Computed values

* Cu7Ag2 (P-31m, no. 162): r2SCAN elastic modulus C33 232.2 GPa, elastic modulus C44 46.00 GPa, Poisson's ratio (Hill) 0.357, speed of sound (longitudinal, polycrystalline) 4.622 km/s, transverse elastic wave velocity in the polycrystal 2.178 km/s, Debye temperature Θ_D from the average sound velocity 311.4 K
* cubic RuAl (100) covered by tetragonal Y2BiO2 (103): r2SCAN+rVV10 interfacial work of separation 2.70 J/m², shortest distance across the interface 2.06 Å, contact potential difference V_CPD -0.91 eV
* KPb2Br5 (I4/mcm), (112) surface, ending in half a plane of Br over Br, from the bulk band edges: HSE06 VBM depth below vacuum 7.13 eV
* Al2Ni9Sc (P4/mmm, no. 123): r2SCAN worst-axis resistivity scaling figure of merit ρ_0 × λ 21.6 ×10⁻¹⁶ Ω m², degree of spin polarization of the current 10 %